Calculated properties

Task: estimate the PBE result for Co3Ag [P-6m2] (remark: another spin order may be lower).
Answer: net moment per formula unit 4.87 μB

Task: estimate the vdW-DF-cx result for BaSrCuWO6 [I-4] (remark: doubtful: it relaxed to a cell whose proportions differ from the given one's by over 8%).
Answer: net moment per formula unit 0.00 μB

Task: estimate the PBEsol+U result for Sr2MnSnO6 [I4/m] (remark: other calculations of this phase find no net moment).
Answer: net moment per formula unit 3.0 μB

Task: estimate the r²SCAN result for Ca2YbTaO6 [Pc].
Answer: net moment per formula unit 1.0 μB

Q: What does N12 give for LiSr2RuO6 [I4/m]?
A: The net moment per formula unit is 0.57 μB.

Task: estimate the HSE06 result for Ag2Al2SeS3 [C2].
Answer: net moment per formula unit 0.00 μB

Q: What does PBEsol give for LiMnAs [P4/nmm]?
A: The net moment per formula unit is 0.00 μB.

Task: estimate the r²SCAN result for NiOsIr2 [I-4m2].
Answer: net moment per formula unit 0.73 μB